Simulation summary

According to DFT-r2SCAN, the a-ZrO₂–largely disordered Mg₃Nb interface, with 7 interfacial O atoms per nm² (remark: a learned potential made the glass) has a Φm,vac (separated metal slab) of 3.707 eV.
At the DFT-r2SCAN level, BaF₆Sb (space group #12) shows an average volume per atom of 24.6 Å^3/atom.
According to DFT-r2SCAN, NaScTe2 (space group P-3m1) has a direction-averaged hole mass mh (harmonic mean) of 0.297 m₀.
According to r2SCAN+rVV10, Cl₆NaPuSr (space group #163) has a magnetization of 0.22 T.
According to r2SCAN+rVV10, a (001)-oriented surface of ZnGeAs₂ (zinc germanium arsenide) (space group #115) has a surface energy per unit area of 0.80 J m⁻².
At the EAM (force field) level, AgCu₂Pt (space group #10) shows a lowest optical phonon frequency at Γ (imaginary shown as negative) of 64.76 1/cm.
According to vdW-DF3-opt1, Ga₄S₄SeTe (space group #44) has an average volume per atom of 24.7 Å^3/atom.
According to DFT-r2SCAN, ScMg4Pd15 (space group P4/mmm) has an ε″ (interband, 0.5 eV) of 67, an ε″ (interband, 0.75 eV) of 40, an ε″ (interband, 1 eV) of 24, an ε″ (interband, 1.25 eV) of 17, an ε″ (interband, 1.5 eV) of 17 and an ε″ (interband, 2 eV) of 18.